DFT results

CaO3Zr [R-3, rhombohedral] by hybrid DFT (HSE06) -> clamped-ion dielectric permittivity ε(∞) 3.61, RI 1.90, birefringence δ 0.116, sub-bandgap reflectance 0.097, electronic part of the polarisability (α_el) 7.59 Å³ per formula unit [experiment: CaO3Zr (orthorhombic perovskite, Pnma): refractive index 2.06 (at 589 nm, greatest principal value)]
C17H15BrO [P21] by r2SCAN+rVV10 -> principal component of the electric field gradient at the oxygen site -16.1 ×10²¹ V/m², asymmetry parameter of the electric field gradient at O 0.89, absolute value of eQV_zz/h at the oxygen nucleus 9.94 MHz, highest O NQR frequency 2.68 MHz, principal component of the electric field gradient at the bromine site 73.6 ×10²¹ V/m², asymmetry parameter of the electric field gradient at Br 0.08
B19 IrW by DFT (r2SCAN) -> crystallographic density D_x 20.99 g cm⁻³, E_compound − E_competing phases -26 meV/atom, atomisation energy per atom 7.85 eV per atom, density of states at the Fermi level 0.59 per eV per atom
HfPtS8Zr2 [P2/m, monoclinic], keeping the HfZr2PtSe8 lattice by r2SCAN+D3(BJ) -> theoretical band gap 1.35 eV
Cl3Cs4F [Cmmm, orthorhombic] by hybrid DFT (HSE06) -> theoretical E_g^dir 6.14 eV, theoretical electronic band gap E_g with SOC included 6.12 eV
As4CdGa2Sn(001) surface [I-42m, tetragonal], a half-occupied layer of Ga termination above 2 As by r2SCAN+rVV10 -> direction-averaged surface stress (tensile positive) 0.0 N/m
AlGaNP [P-4m2, tetragonal], Sn substitutional on Al (Sn_{Al}), on 1 of 8 sublattice sites by DFT (PBEsol) -> density of states within about 0.4 eV of the Fermi energy 0.071 states/eV per atom
SrAgO2 [P4/mmm], +0.8% uniaxial strain along [001] by SevenNet-l3i5 (machine-learned potential) -> lowest optical phonon frequency at Γ (imaginary shown as negative) 85.34 1/cm
alpha-Al2O3 [R-3c], Zn on Al's site next to interstitial Cu by PBE0 (remark: the host may rearrange around Zn_Al–Cu_i(-2); Zn_Al–Cu_i can rearrange into a lower defect; the host may rearrange around Cu_i(-1)) -> pairing energy for Zn_{Al}′ + Cu_{i}′ -> (Zn_{Al}-Cu_{i})′′ (positive = bound) 0.17 eV
O12PtSr4Zr3 [P-1, triclinic] by hybrid DFT (HSE06) -> clamped-ion dielectric permittivity ε(∞) 4.42, RI 2.10, birefringence δ 0.014, sub-bandgap reflectance 0.126, electronic part of the polarisability (α_el) 34.3 Å³ per formula unit
crystalline Ru/a-HfO2 interface, with 7 O/nm² at the interface by DFT (r2SCAN) (remark: a learned potential made the glass; this method failed its lab check) -> effective metal work function 5.435 eV
AgAlGa2Sc4 [R-3m, rhombohedral] by DFT (r2SCAN) -> average volume of scandium atoms by Bader partitioning 12.3 Å3, average volume of silver atoms by Bader partitioning 25.9 Å3, average volume of gallium atoms by Bader partitioning 26.1 Å3, average volume of aluminum atoms by Bader partitioning 26.4 Å3
Al4InS7(100) surface [Pmn21, orthorhombic], AlS2 termination above AlS, from the bulk band edges by DFT (r2SCAN) -> surface electron affinity χ 5.25 eV
Ba3SrAu [Cm] by DFT (r2SCAN) -> magnetic moment 0.05 Bohr magnetons per atom
EuSrTl2 [P4/mmm, tetragonal] by DFT (r2SCAN) -> hyperbolic bandwidth 0.00 eV, mean imaginary part of the interband dielectric function from 800 to 2500 nm 30
ILi6O5P [F-43m, cubic] by rSCAN -> theoretical min. direct gap 6.103 eV